| formula | space group | theory | remark | result |
|---|---|---|---|---|
| Ti3CrCo2 | #123 | r²SCAN | - | mean interband ε2 from 800 to 2500 nm 30 |
| Sc7Ga5Ge6O30 | #1 | r2SCANh | doubtful: it includes the strain energy of another functional's geometry | energy of mixing from Sc2GeO5 and Ga2GeO5 in the C2/c structure 25.27 meV/atom |